crystal, method, remark, result
WSTe/tungsten diselenide heterobilayer, r²SCAN+rVV10, -, E_b 18.14 meV/Å^2; d_int 3.745 Å; interface dipole energy -0.081 eV
Mo₀.₅W₀.₅S₂/MoSTe heterobilayer, r²SCAN+rVV10, -, E_b 18.0 meV/Å^2; d_int 3.66 Å; interface dipole energy 0.108 eV
Mo₀.₂₅W₀.₇₅Te₂/In2Se3-oct heterobilayer, r²SCAN+rVV10, "unreliable, as it has next to no gap", E_b 15.75 meV/Å^2; d_int 3.635 Å; interface dipole energy -0.336 eV
bismuth tellurobromide/HfSSe heterobilayer, r²SCAN+rVV10, -, E_b 11.1 meV/Å^2; d_int 3.44 Å; interface dipole energy -0.0319 eV
BiOCl on BiTeI, r²SCAN+rVV10, -, E_b 10.4 meV/Å^2; d_int 3.50 Å; interface dipole energy -0.00590 eV
Mo₀.₂₅W₀.₇₅S₂/tungsten sulfoselenide heterobilayer, r²SCAN+rVV10, -, E_b 17.76 meV/Å^2; d_int 3.378 Å; interface dipole energy 0.01 eV
In2Se3-oct/BiITe heterobilayer, r²SCAN+rVV10, -, E_b 12.4 meV/Å^2; d_int 3.53 Å; interface dipole energy 0.154 eV
GaS on SbI3, r²SCAN+rVV10, -, E_b 10.53 meV/Å^2; d_int 3.624 Å; interface dipole energy 0.004 eV
bismuth telluride/zirconium nitride iodide heterobilayer, r²SCAN+rVV10, -, E_b 13.85 meV/Å^2; d_int 3.746 Å
PbBi2Te4 on PtTeS, r²SCAN+rVV10, -, E_b 15.9 meV/Å^2; d_int 3.23 Å; interface dipole energy -0.447 eV
Mo0.5W0.5Se2 on PtSe2, r²SCAN+rVV10, -, E_b 15.9 meV/Å^2; d_int 3.49 Å; interface dipole energy -0.0557 eV
gallium(II) sulfide/cadmium iodide heterobilayer, r²SCAN+rVV10, -, E_b 10.7 meV/Å^2; d_int 3.65 Å; interface dipole energy 0.0195 eV
tin monoxide/tungsten disulfide heterobilayer, r²SCAN+rVV10, -, E_b 13.4 meV/Å^2; d_int 3.77 Å; interface dipole energy -0.0904 eV
In2Se3-tet on SnS2, r²SCAN+rVV10, -, E_b 11.8 meV/Å^2; d_int 3.52 Å; interface dipole energy -0.0222 eV
MoSeS on BiOBr, r²SCAN+rVV10, -, E_b 13.79 meV/Å^2; d_int 3.396 Å; interface dipole energy 0.078 eV
PtTeSe/tin diselenide heterobilayer, r²SCAN+rVV10, -, E_b 14.0 meV/Å^2; d_int 3.39 Å; interface dipole energy 0.0876 eV
molybdenum sulfide selenide/hafnium diselenide heterobilayer, r²SCAN+rVV10, -, E_b 15.6 meV/Å^2; d_int 3.41 Å; interface dipole energy 0.0129 eV
hafnium nitride iodide/tin monosulfide heterobilayer, r²SCAN+rVV10, -, E_b 16.49 meV/Å^2; d_int 3.60 Å; interface dipole energy -0.147 eV
tin monoxide/gallium selenide heterobilayer, r²SCAN+rVV10, -, E_b 10.5 meV/Å^2; d_int 3.88 Å; interface dipole energy 0.0147 eV
hafnium disulfide/titanium nitride bromide heterobilayer, r²SCAN+rVV10, -, E_b 11.97 meV/Å^2; d_int 3.399 Å; interface dipole energy 0.05 eV